Calculations on Sr₂PdZn₂ (Amm2) with r2SCAN yield a volume of the conventional unit cell of 259.1 Å³ and a number of atoms in the cell of 10. Calculations on Mg₃PdAu₄ (P4/mmm) with r2SCAN yield a volume of the conventional unit cell of 135.8 Å³ and a number of atoms in the cell of 8. Calculations on SnPbSi₃Ge₅ (Cm) with r2SCAN yield a volume of the conventional unit cell of 487.4 Å³ and a number of atoms in the cell of 20. Calculations on Sr2ScSbO6 (R-3) with HSE06 yield a volume of the conventional unit cell (hexagonal axes) of 389.2 Å³ and a number of formula units Z of 3. Calculations on Sr₂Mn₂O₅ (Pbam) with PBEsol (remark: not the ground state) yield a volume of the conventional unit cell of 223.7 Å³, a number of atoms in the cell of 18 and a volume per atom of 12.43 Å³. Calculations on KDyTe₂ (R-3m) with r²SCAN+rVV10 yield a volume of the conventional unit cell (hexagonal axes, Z = 3) of 417.0 Å³. With r²SCAN+U, we obtain for Cu₅GaGe₅BO₁₈ (P1) a volume of the conventional unit cell of 485.4 Å³ and a number of atoms in the cell of 30. With PBEsol, we obtain for GaAl₂N₃ (Immm) a volume of the conventional unit cell (12 atoms) of 104.2 Å³.